Computed values

| Crystal | Symmetry | Functional | Volume of the conventional unit cell (54 atoms) [Å³] |
|---|---|---|---|
| monoclinic CuGa2RhS5 | Cm | r2SCAN+rVV10 | 1027 |